DFT results

V₄RhAu₃ [I4/mmm], lattice fixed to that of Ta₄RhAu₃ by r2SCAN meta-GGA (remark: doubtful: the cells may be in different spin or electronic states, so their differences needn't come from the stated change) -> lowest optical phonon at the zone centre (negative if imaginary) -50.45 cm⁻¹
MgSc₂Cd [P4/mmm] by HSE06 hybrid DFT -> lowest optical phonon at the zone centre (negative if imaginary) 83.04 cm⁻¹
Li₂MgGeTe₄ [I-4], +2% biaxial strain parallel to (001) by DFT (PBEsol) -> lowest optical phonon at the zone centre (negative if imaginary) 36.37 cm⁻¹, mean electronic relative permittivity 7.115, long-wavelength refractive index (mean over directions) 2.667
NbMoB₂ [Pmc2₁] by PET-OMat-S (machine-learned potential) -> lowest optical phonon at the zone centre (negative if imaginary) 172.3 cm⁻¹
Sr₃Ga₂O₆ [I4/mmm] by DFT (PBEsol) -> lowest optical phonon at the zone centre (negative if imaginary) 83.13 cm⁻¹
Mg3ZnO4 [R-3m], +1.6% uniaxial strain along [1-100], other dimensions held by DFT (PBEsol) -> lowest optical phonon at the zone centre (negative if imaginary) 117.8 cm⁻¹
Zn₅S₂SeTe₂ [Cm] by HSE06 hybrid DFT -> lowest optical phonon at the zone centre (negative if imaginary) 52.67 cm⁻¹
Ba₃PtAu₂As₃ [R32] by HSE06 hybrid DFT -> lowest optical phonon at the zone centre (negative if imaginary) 62.11 cm⁻¹